First-principles data

Zr3Fe4Sn4 (Pnma)
functional: r2SCAN meta-GGA
magnetization M: 0.0 μB/atom

tetragonal Sc-Ti-In compound ScTi4In5 (P4/mmm)
functional: r2SCAN meta-GGA
magnetization M: 0.0 μB/atom

hexagonal niobium iron silicide (Nb2FeSi3) (P6_3/mmc)
functional: r2SCAN meta-GGA
magnetization M: 0.0 μB/atom

tetragonal hafnium titanium zinc nitride (Hf2TiZnN) (P4/mmm)
functional: r2SCAN meta-GGA
magnetization M: 0.0 μB/atom

hexagonal barium palladium silicide (Ba3PdSi5) (P-62m)
functional: r²SCAN+rVV10
magnetization M: 0.0 μB/atom

rhombohedral GaCrB2O6 (R-3), +0.75% uniaxial strain along [0001]
functional: DFT (PBEsol)
magnetization M: 0.3 μB/atom

rhombohedral palladium nickel fluoride (PdNiF6) (R-3), spins up-up-down-down
functional: AM05
magnetization M: 0.0 μB/atom
lab value: PdNiF6 (LiSbF6 type, R-3): saturation moment per atom = 0.177 μB (4.2 K, magnetization vs 1/H)